First-principles data

* Li5Sr2Mg2O2F9 (#63): r2SCAN meta-GGA net magnetic moment 0.00 μB/formula unit
* CrCoSi2 (#4): r2SCAN meta-GGA net magnetic moment 0.8 μB/formula unit
* Cd4OSe3 (#215): HSE06 hybrid DFT magnetic moment 0.00 μB per formula unit
* Li2TaNbO6 (R3): r2SCAN meta-GGA net magnetic moment 0.00 μB per formula unit